DFT results

Task: estimate the r²SCAN result for Ga5Ni2Ti4 (space group #10).
Answer: C11 237 GPa, C12 76.1 GPa, C13 90.2 GPa, C22 177 GPa, C23 104 GPa and C33 225 GPa

Task: estimate the r2SCAN+U result for Mn3O16P4Ti (space group #6).
Answer: C44 27.4 GPa, C55 44.6 GPa, C66 24.8 GPa, C15 -1.7 GPa, C25 2.6 GPa and C35 -14.2 GPa

Q: What does HSE06 + SOC give for Sb2Sn2Te5 (space group #164)?
A: The a-axis Seebeck coefficient αa (undoped, T = 300 K) is 78 μV/K, the a-axis Seebeck coefficient αa (undoped, T = 600 K) is 119 μV/K, the a-axis Seebeck coefficient αa (undoped, T = 900 K) is 94 μV/K, the intrinsic c-axis thermopower at 300 K is 223 μV/K, the intrinsic c-axis thermopower at 600 K is 375 μV/K and the intrinsic c-axis thermopower at 900 K is 304 μV/K.

Task: estimate the r²SCAN result for CdCs2F5Rb (space group #71).
Answer: NN Cd–F separation 2.20 angstrom, NN Cs–F separation 2.92 angstrom and NN Rb–F separation 3.19 angstrom

Q: What does GGA-PBEsol give for As2BaO11Ta2 (space group #166)?
A: The cell volume per atom is 16 A^3/atom.

Task: estimate the r²SCAN result for LaRh3Sb (space group #63).
Answer: theoretical VBM–CBM gap 0.0 eV

Q: What does r²SCAN give for Fe6GaGe (space group #123)?
A: The average net Bader charge per Fe atom is 0.07 e, the average net Bader charge per Ga atom is -0.04 e and the average net Bader charge per Ge atom is -0.38 e.

Task: estimate the r2SCAN+rVV10 result for O3OsRb2 (space group #176).
Answer: number of electrons in occupied 4p states per Rb atom 6.0, occupied Rb 4p band centre relative to the VBM -10.97 eV, number of electrons in occupied 5d states per Os atom 5.7, occupied Os 5d band centre relative to the VBM -3.75 eV, number of electrons in occupied 2p states per O atom 4.9 and occupied O 2p band centre relative to the VBM -4.27 eV

Task: estimate the r²SCAN result for RuOF (space group P41212).
Answer: ruthenium electric field gradient (Vzz) -7.18 ×10²¹ V/m², abs(CQ) for Ru 79.9 MHz, highest NQR transition frequency for Ru 23.0 MHz, oxygen electric field gradient (Vzz) -3.90 ×10²¹ V/m² and asymmetry parameter of the electric field gradient at O 0.77

Task: estimate the r2SCAN and r2SCAN+rVV10 result for Ag3AsSe4 (space group #31).
Answer: ε(0) 13

Task: estimate the r2SCAN+rVV10 with HSE06 band edges result for Fd-3m Ge(100) on Fd-3m ZnCr2O4(100).
Answer: valence band offset (Ge relative to ZnCr2O4) 2.75 eV and conduction band offset (Ge relative to ZnCr2O4) -0.836 eV

Task: estimate the r2SCAN+rVV10 result for amorphous 43.5Nb2O5–30.4La2O3–26.1HfO2 (mol%) (remark: a learned potential made the glass).
Answer: glass-limit thermal conductivity at 300 K from Cahill's formula 0.80 W m-1 K-1, Cahill–Pohl κ_min(T → ∞) 0.88 W m-1 K-1, longitudinal acoustic (LA) sound velocity vLA 4.57 km/s and vT 2.32 km/s